Simulation summary

- TaWN2 in Amm2: MACE-MPA-0 (machine-learned potential) unit-cell volume (24 atoms) 248.3 Å³
- V4S3Se3Te2 in Pm, monoclinic: PBE+D3(BJ) conventional cell volume 230.7 Å³, number of formula units Z 1
- mercury beryllium selenide (HgBe2Se3) in Cc, monoclinic: HSE06 volume of the unit cell (Z = 4) 489.8 Å³, volume per atom 20.41 Å³
- BC8 silicon: PBEsol unit-cell volume 288.3 Å³, number of atoms in the cell 16, volume per atom 18.02 Å³
- AlGa2SbN2As2 in P3m1, trigonal: PBE conventional cell volume 142.6 Å³, number of atoms in the cell 8
- manganese carbide (Mn5C3) in I4/mcm, tetragonal: MACE-MPA-0 (machine-learned potential) (remark: doubtful: it relaxed to a cell whose proportions differ from the given one's by over 8%) cell volume 255.5 Å³, number of formula units Z 4
- calcium platinum oxide (Ca3PtO6) in R-3, rhombohedral: r2SCAN conventional cell volume (hexagonal axes) 832.2 Å³, number of atoms in the cell 60
- Mg5Se4S in Immm, orthorhombic: r2SCAN unit cell volume 398.0 Å³, number of formula units Z 2
- Zr2GeO6 in I41/a, tetragonal: r2SCAN cell volume 779.0 Å³, number of atoms in the cell 72
- ZnGaPS in Pmn21: r2SCAN unit-cell volume 159.7 Å³, number of formula units Z 2, volume per atom 19.96 Å³
- cadmium tin selenide (CdSnSe2) in P4mm, tetragonal: LDA unit cell volume 100.9 Å³, number of formula units Z 1
- scandium yttrium selenide (Sc2YSe) in R3m, rhombohedral: PET-MAD-S 1.6 (machine-learned potential) unit cell volume (hexagonal axes, Z = 3) 305.4 Å³, volume per atom 25.45 Å³
- beryllium cadmium telluride (BeCd2Te3) in Imm2, orthorhombic: PBEsol cell volume (Z = 2) 354.7 Å³
- potassium indium selenide (KInSe2) in I-42d, tetragonal: HSE06 unit cell volume 536.2 Å³, number of formula units Z 4
- intermetallic Cu2MnIn in Fm-3m, cubic: r²SCAN0 unit cell volume (Z = 4) 244.3 Å³, volume per atom 15.27 Å³
- Ir2ZnB2 in I4/mmm: r2SCAN volume of the conventional unit cell 115.6 Å³, number of formula units Z 2, volume per atom 11.56 Å³
- intermetallic Pd9CdIn2 in P-3m1, trigonal: PBEsol unit cell volume 187.1 Å³, number of formula units Z 1, volume per atom 15.59 Å³
- aluminum tin selenide (Al2SnSe) in I-42d, tetragonal: vdW-DF2 unit cell volume 487.8 Å³, number of atoms in the cell 16, volume per atom 30.49 Å³
- BaMgN4 in C2: MS-PBEl conventional cell volume (12 atoms) 190.1 Å³, volume per atom 15.84 Å³
- ZrOTe in P213, cubic: r2SCAN conventional cell volume (Z = 4) 224.5 Å³
- iridium indium arsenide (IrInAs) in F-43m, cubic: TPSS unit-cell volume (12 atoms) 239.6 Å³
- Fe2LaSiP in I4mm, tetragonal: HISS volume of the conventional unit cell 154.0 Å³, number of formula units Z 2
- TiSSe in P3m1: PBE+D3(BJ) conventional cell volume (Z = 1) 57.86 Å³
- titanium niobium nitride (Ti3NbN4) in Pm-3m, cubic: LDA conventional cell volume 75.57 Å³, number of atoms in the cell 8
- indium monotelluride in R3m, rhombohedral: r²SCAN+rVV10 cell volume V (hexagonal axes) 429.2 Å³, number of formula units Z 6
- intermetallic Pt3Zn in P4/mmm, tetragonal: rev-vdW-DF2 unit cell volume 59.26 Å³, number of formula units Z 1
- α-vanadium pentoxide: PBE volume of the conventional unit cell (14 atoms) 186.3 Å³
- yttrium scandate in P3m1, trigonal: r2SCAN unit cell volume 61.80 Å³, number of atoms in the cell 5
- Hf2TiWNi2Si6 in Cm: PET-OMat-S (machine-learned potential) unit cell volume (24 atoms) 360.1 Å³
- TaTi8AlCa10Si10O50 in P-1, triclinic: r2SCAN volume of the conventional unit cell 920.0 Å³, number of atoms in the cell 80
- β-cadmium diphosphide: PBEsol unit cell volume 547.2 Å³, number of formula units Z 8
- cadmium mercury zinc telluride (CdHg2Zn2Te5) in R3m, rhombohedral: PBEsol conventional cell volume (hexagonal axes) 951.3 Å³, number of formula units Z 3